ZrZn12 (I4/mmm, no. 139) | r²SCAN | mean Bader charge (Zr) 1.43 e | mean Bader charge (Zn) -0.12 e
TiVO4 (P21/c) | r2SCAN+U (remark: has imaginary modes; without LO-TO splitting) | highest zone-center phonon frequency 812 cm⁻¹
CaBe2Ge2-type SmNi2As2 | r²SCAN (remark: another defect is cheaper) | energy of the cheapest swap of two unlike atoms 2.71 eV
Cs3CuF6 (P-1, no. 2), at 6 GPa | HSE06 | lowest optical phonon at the zone centre (negative if imaginary) 47.80 cm⁻¹
Ba2Pt3InGa4 (P-4m2, no. 115) | r²SCAN | formation energy -0.8 eV per atom
Ta5Mn24 (I-43m, no. 217) | r²SCAN | states at the Fermi level 0.73 per eV per atom
Na3PtH4 (Cmcm, no. 63) | r²SCAN | resistivity times mean free path along worst axis 133 ×10⁻¹⁶ Ω m²
CoNi4Cu3 (Cmm2) | EAM (force field) | bulk modulus 157 GPa
V5CrRu2 (I4/mmm, no. 139) | r2SCAN + SOC | spin magnetisation 0.07 T
zincblende GaP, pair made of a nitrogen dopant on a phosphorus site and an oxygen dopant on a phosphorus site (N_P–O_P) | r²SCAN | transition level above valence band (+1/0) 0.97 eV | transition level above valence band (0/-1) 1.12 eV
La3In2, film with its surfaces parallel to the (010) planes, about 7 Å thick | v2-sregTM | work function 4.1 eV
BaSrMg2Si2 (P4mm, no. 99), at 300 K | r²SCAN | cubic forces at classical thermal displacements percent of harmonic 18 | four phonon percent of heat carrying phonons scattering 4 | tunnelling percent of conductivity 3